Calculated properties

Formula; Symmetry; Method; Unit cell volume [Å³]; Number of atoms in the cell
NaMn2AlO4; I-42m, #121; r²SCAN; 199.7; 16